DFT results

compound; symmetry; case; theory; remark; result; observed
Sr3Zn2P4; C2/m; -; PBEsol; -; "VRH shear modulus G 38.66 GPa; E_Hill 95.31 GPa; polycrystalline Poisson's ratio ν (Hill average) 0.233; longitudinal wave speed c_L in a polycrystal 5.076 km/s; shear sound speed (polycrystalline) 2.996 km/s; Debye temperature from elastic constants 351.8 K"; -
CdI2-type cobalt bromide; -; -; r²SCAN+U+rVV10; -; K_0 26 GPa; bulk modulus 24.9 GPa
O8SiSn2Zn2; C2/m, monoclinic; -; HSE06; -; calculated min. direct gap 3.429 eV; -
lithium thallium vanadium bromide (LiTl2VBr6); P-1, triclinic; -; r²SCAN+U+rVV10 shifted to the HSE06 gap; -; "real part of the refractive index at 589 nm with the electric field 39° off the a axis 2.11; refractive index at 589 nm for light polarized at 44° to b 2.17; n at 589 nm along the indicatrix axis 49° from the crystallographic c axis 2.20"; -
Sr-Ir-Pt-Zn compound Sr2IrPtZn6; Fm-3m, cubic; -; r2SCAN; -; "n(Ir 5d) per atom summed over filled states 8.7; occupied Ir 5d band centre relative to E_F -2.84 eV; n(Pt 5d) per atom summed over filled states 9.4; occupied Pt 5d band centre relative to E_F -3.74 eV; n(Zn 3d) per atom summed over filled states 10; occupied Zn 3d band centre relative to E_F -7.20 eV"; -
C11H10O3; P21, monoclinic; F at the O position (F_{O}), site 2a: 0.13 0.5 0.02; DD-RSH-CAM; -; "(0/+) charge transition level above the VBM 1.07 eV; (0/+) charge transition level below the CBM 2.83 eV; (-/0) charge transition level above the VBM 3.71 eV; (-/0) charge transition level below the CBM 0.19 eV"; -
PdAu2F6; P-1; -; r²SCAN with spin–orbit coupling; "The undoped crystal's own electrons and holes change the coefficient by 10 μV/K or more up to 10²⁰ per cm³ at 600 K and up to 10²¹ at 900 K, and the second set's often at heavier doping and lower temperature too. Those values, of which some even have their sign reversed, hang on the gap, and on giving electrons and holes the same relaxation time. r2SCAN usually makes a gap too narrow. HSE06 gives these bands a gap of 1.90 eV; The holes are so heavy that they may hop rather than move in bands, which the calculation assumes"; "Seebeck coefficient at zero doping and 300 K with 1/τ(E) ∝ DOS(E) -725 μV/K; Seebeck coefficient at zero doping and 600 K with 1/τ(E) ∝ DOS(E) -477 μV/K; Seebeck coefficient at zero doping and 900 K with 1/τ(E) ∝ DOS(E) -356 μV/K"; -
Ti-In compound Ti3In; Pm-3m, cubic; -; vdW-DF; doubtful; average v_F 1.950 10⁵ m/s; -
SrTe3O8; P42/m; (110) surface, ending in half a plane of Sr over O; r2SCAN; -; "energy of occupied surface states above the valence band maximum 0.12 eV; bulk CBM minus lowest unoccupied surface-state energy 0.15 eV; direction-averaged surface stress (tensile positive) 0.3 N/m"; -
lithium magnesium gallium fluoride (LiMgGaF6); P42nm, tetragonal; -; r2SCAN; -; "ab-plane hole mass 3.3 m_0; effective mass of holes in the c direction 4.2 m_0"; -
PbF2 (111)/Ir (001) interface; -; -; r²SCAN+rVV10 with HSE06 band edges; -; n-type Schottky barrier height 3.00 eV; -
Nb-Co compound Nb4Co; Fmmm, orthorhombic; -; r²SCAN+rVV10; -; V/N 16.3 Å3/atom; -
Sc-Pt-Ag compound Sc3Pt2Ag; P4/mmm, tetragonal; -; HSE06; -; density of states N(E) averaged over approximately E_F ± 0.2 eV 0.435 states/eV per atom; -
In4Ga2PAs5; C2; Pb substituting for In (next to 3 As and 1 P), 1 in 12; r2SCAN; doubtful; substitution energy 1.43 eV; -
Co-Ni compound Co28Ni; I-43m, cubic; -; r2SCAN; -; heat of formation 0.04 eV atom⁻¹; -
MnSb2Se5; P21/m, monoclinic; -; r²SCAN+rVV10; -; "volumetric mass density 5.44 g/cm3; E_hull (compound itself excluded from the hull) 51 meV per atom; energy of cohesion 3.21 eV atom⁻¹; density of states at the Fermi energy 0.19 per eV per atom"; -